r2SCAN + spin-orbit coupling gives hole transport in DyCuPb (P6₃mc) (remark: The undoped crystal's own electrons and holes change the coefficient by 10 μV/K or more up to 10²⁰ per cm³ at 300 K, up to 10²⁰ at 600 K and up to 10²¹ at 900 K, and the second set's often at heavier doping and lower temperature too. Those values, of which some even have their sign reversed, hang on the overlap, and on giving electrons and holes the same relaxation time. r2SCAN can close a real gap. In the DFT code and without spin-orbit coupling, HSE06 gives these bands no gap) a Seebeck coefficient at 300 K (doping 1e+18 per cm³) of -15 μV/K, a Seebeck coefficient at 300 K (doping 1e+19 per cm³) of -15 μV/K, a Seebeck coefficient at 300 K (doping 1e+20 per cm³) of -16 μV/K and a Seebeck coefficient at 300 K (doping 1e+21 per cm³) of 6 μV/K.
r²SCAN gives CaPtF₆ (P3̄1c) (T = 300 K) a frequency below which heat is carried (50%) of 42 cm-1 and a frequency below which heat is carried (90%) of 226 cm-1.
HSEsol predicts that MnGeAs2 (I-42d) has a spin moment of Mn of 4.26 μB.
r2SCAN+rVV10 predicts that Li2MgSnSe4 (Pc) has a shear modulus of 14 GPa and a Young's modulus of 36 GPa.
HSE06 predicts that NiRh₂O₆ (P3̄1m) has a sizes of the largest moments within atomic spheres (Ni) of 1.60 μB, a sizes of the largest moments within atomic spheres (Rh) of 0.65 μB and a sizes of the largest moments within atomic spheres (O) of 0.33 μB.
HSE06 predicts that Na₂Cr₂O₇·2H₂O (P2₁) has a calculated least direct gap of 4.30 eV and a calculated band gap with spin-orbit coupling of 4.30 eV.
r2SCAN+rVV10 gives Tl4PuCl7 (C2/m) an energy above hull of 82 meV/atom, a cohesive energy of 3.45 eV/atom, a density of 5.95 g/cm³ and a formation energy with spin-orbit coupling of -1.527 eV/atom.
r²SCAN gives Ta3Mn7FeAl (P3m1) a magnetic moment of 0.00 μB per atom.
r²SCAN gives L12 Cu₃Au (Pm3̄m) a mean Bader charge (Cu) of 0.19 e and a mean Bader charge (Au) of -0.58 e.
PBEsol gives ordered BeGeP₁.₅Sb₀.₅ (C2) an elastic Debye temperature of 455.5 K.
r²SCAN gives La4CoIn3 (P4/mmm) a plasma frequency of 3.28 eV, a rms Fermi velocity of 4.73 ×10⁵ m/s, a resistivity times mean free path of 24.7 ×10⁻¹⁶ Ω m², a lowest plasma frequency of 2.64 eV, a highest plasma frequency of 3.55 eV and a resistivity times mean free path along best axis of 20.7 ×10⁻¹⁶ Ω m².
r²SCAN predicts that LiLuNiSn (F4̄3m) has an electron effective mass of 0.72 electron masses.